DFT results

Calculations on tetragonal NaLi2AlF6 in P4_2/n, No. 86 with PBE0 yield a cell volume per atom of 9.9 Å3/atom.